First-principles data

Formula & Space group & Case & Functional & Result & experimental value \\
\hline
half-Heusler RhThSb & - & - & r2SCAN, harmonic & r2SCAN vibrational entropy at 298 K 125.7 J/(mol K); r2SCAN frequency of the softest cell-doubling mode (imaginary shown as negative) 72 1/cm; largest vibrational wavenumber at the Brillouin-zone centre (r2SCAN, LO shift omitted) 149 1/cm; avg. phonon freq. (DFT, r2SCAN) 112 1/cm; phonon zero-point energy computed with the r2SCAN functional 20.8 meV per atom; r2SCAN imaginary soft-mode frequency (most negative value, 0 if none) 0 1/cm & - \\
rhombohedral nickel hydride (NiH) & R-3m & element: H & PET-OMat, harmonic (on a structure that the potential relaxed and DFT didn't) & MLIP ratio of the top to the bottom of the first phonon gap (1 if gapless) 3.03; E_ZP (ML potential) 123.5 meV per atom; vibrational contribution to the entropy at T = 298 K (ML potential) 38.0 J/(mol K); harmonic heat capacity at 298 K by a learned potential 27.0 J/(mol K); centroid of the H partial VDOS from a machine-learned force field (MLFF) 1173 1/cm; √⟨u²⟩ per Cartesian direction for H at T = 298 K (machine-learned force field) 0.154 Å & - \\
monoclinic AgY2NaSe4 & P2/m & element: Ag & r2SCAN+rVV10, harmonic & high-to-low edge ratio of the lowest-lying vibrational band gap at the r2SCAN level (1 if no gap opens) 1; phonon zero-point energy computed with the r2SCAN functional 23.5 meV per atom; r2SCAN vibrational entropy at 298 K 328.8 J/(mol K); harmonic heat capacity at 298 K by r2SCAN 192.8 J/(mol K); r2SCAN Ag-projected mean phonon frequency ⟨ω⟩ 40 1/cm; 1D u_rms(Ag) at 298 K (r2SCAN) 0.233 Å & - \\
monoclinic CrAlLi6O4F4 & P2/c & - & harmonic phonons (r2SCAN+U, with PBEsol+U's Born charges) & average phonon frequency (r2SCAN+U) 381 1/cm; maximum phonon frequency ω_max calculated with r²SCAN+U 762 1/cm; zero-point energy (r2SCAN+U) 70.8 meV per atom; vibrational heat capacity C_v at 298 K from r2SCAN+U harmonic phonons 301 J/(mol K) & - \\
rock-salt NaF & Fm-3m & - & PBE & mean coefficient of linear thermal expansion at T = 300 K 33.40 ppm/K; Gruneisen gamma at 300 K 1.574; C_P(T = 300 K) 47.66 J/(mol K); S_298.15 53.12 J/(mol K) & linear thermal expansion coefficient = 33.5 10⁻⁶/K (300 K), Grüneisen parameter = 1.514 (rock salt, single crystal, 295 K, from expansion, bulk modulus and heat capacity), heat capacity = 47.19 J/(mol K) (cubic, single crystal), standard entropy = 51.21 J/(mol K) (298 K) \\
rhombohedral In2PN & R3m & - & PBEsol & S_298.15 114.92 J/(mol K) & - \\
orthorhombic NaCs3Te2 & Cmcm & element: Cs & PBEsol, harmonic, at constant volume & constant-volume heat capacity at 298 K (PBEsol, harmonic approximation) 147.6 J/(mol K) & - \\
cubic AlRu2Mo & Fm-3m & - & PBEsol & minimum optical phonon frequency ω_min at the Γ point (imaginary modes negative) 150.0 1/cm; mean coefficient of linear thermal expansion at T = 300 K 7.900 ppm/K; Gruneisen gamma at 300 K 2.248; C_P(T = 300 K) 95.28 J/(mol K); S_298.15 118.20 J/(mol K) & - \\